Crystal	Space group	System	Theory	Mean surface energy [J/m²]	Mean tensile surface stress averaged over directions [N/m]
rhombohedral NiFeTi2Sb2(0001) slab	R3m, #160	terminated by Sb over Ni and, on the other side, terminated by Ti over Fe	r2SCAN	1.93	0.8
luzonite-type In0.75Ga0.25As(210) slab	P-43m, #215	terminated by As over 2 In and, on the other side, terminated by As over InGa	r2SCAN+rVV10	0.91	1.7
cubic Fe3O4(311) slab	-	terminated by 3 O (out of 4 O) over Fe and, on the other side, terminated by O (out of 4 O) over Fe, 4 O and Fe	r2SCAN	1.21	-0.6
tetragonal Sn2ZnTm(001) slab	P4/nmm, #129	terminated by 2 Sn over Tm and, on the other side, terminated by Tm over Sn	r2SCAN	1.00	-0.1
tetragonal InCu2Ho2(110) slab	P4/mbm, #127	terminated by Ho over 2 In and, on the other side, terminated by Cu over Ho2Cu2	r2SCAN	1.39	1.0
rhombohedral Mn3YBa4O12(10-11) slab	R-3m, #166	terminated by Ba over O, 2 O, Ba, O and 2 O and, on the other side, terminated by Y over Ba	r2SCAN	1.12	1.0
cubic Zr4C3N(100) slab	Pm-3m, #221	terminated by Zr2C2 over Zr2CN and, on the other side, terminated by Zr2CN over Zr2C2	r2SCAN	1.64	2.8
tetragonal Fe2CaSi2(101) slab	I4/mmm, #139	terminated by Ca over Fe and, on the other side, terminated by Fe over Si	r2SCAN	1.72	-0.3
monoclinic AgMg11La(001) slab	C2/m, #12	terminated by 2 Mg over 2 Mg and MgAg and, on the other side, terminated by LaMg2 over 2 Mg	r2SCAN	0.95	0.6
rhombohedral Sb8Te3(0001) slab	R-3m, #166	terminated by Te over Sb and, on the other side, terminated by Sb over Sb, Sb, Sb and Sb	r2SCAN+rVV10	0.21	0.7
Er5Au2Sb	I4/mcm	(001) surface, ending in Sb over 2 Er and, on the other side, ending in 2 Er over ErAu2	r2SCAN	0.98	0.6
cubic ZnAu2Ti(111) slab	Fm-3m, #225	terminated by Zn over Au and, on the other side, terminated by Au over Ti	r2SCAN	1.39	1.0
monoclinic FeBa12Si3S20(010) slab	Pm, #6	terminated by 2 Ba over 2 S and, on the other side, terminated by 2 Ba over S	r2SCAN+rVV10	0.58	0.3
Y3InC	Pm-3m	(111) surface, ending in C over Y3In and, on the other side, ending in Y3In over C	r2SCAN	1.66	0.4
monoclinic SnHgCu2TeS3(001) slab	Cm, #8	terminated by a half-occupied layer of Cu over 2 S and, on the other side, terminated by a half-occupied layer of Cu over Te	r2SCAN	0.29	-0.1
L10 CoNi	P4/mmm	(100) surface, ending in Co over Ni and, on the other side, ending in Ni over Co	r2SCAN	2.60	1.5